DFT results

crystal	space group	case	theory	remark	result
glassy 40.3In2O3·21Ga2O3·24.2ZnO·14.5SnO2	-	-	r2SCAN with HSE06's shift	a learned potential made the glass	RI at 633 nm 2.076
SnIn2Zr5	I4/mmm, tetragonal	cell parameters taken from Ti5In2Sn	OFR2	-	DOS within ~0.2 eV of EF 0.741 states/eV per atom
Zr2Mg	-	thin (10-11)-oriented layer, approximately 14 Å thick	DFT (PBEsol)	-	DOS within ~0.2 eV of EF 0.915 states/eV per atom
Ca3Cu4	Cmcm	-	r2SCAN meta-GGA	-	perceptual lightness L* 86; a* value -1; CIE 1976 b* coordinate 11; chroma in the CIE L*a*b* colour space 11
CsIBr2	P6_3/mmc, hexagonal	-	HSE06+D3	-	magnetic moment per atom 0.00 μB/atom
Fm-3m Cs2SnCl6(100) on I41/a SrMoO4(001)	-	-	r2SCAN+rVV10	-	ideal work of separation (W_sep) 0.22 J/m²; minimum interfacial distance 3.05 Å; interface dipole -0.61 eV
Mo2SSe2Te	-	nanosheet	DFT (PBEsol)	doubtful	valence band maximum below the vacuum level 5.38 eV
AlxGa1−xN (x = 0.5625)/In0.25Al0.1875Ga0.5625N heterojunction on GaN(10−10)	-	-	HSE06 + SOC	-	conduction band offset (second layer relative to the first layer) -0.965 eV; computed band gap Eg of the first layer 4.12 eV; computed band gap Eg of the second layer 2.83 eV